Simulation summary

* WFe$_3$Al$_2$ in No. 123: r²SCAN average interband ε₂ between 800 and 2500 nm 37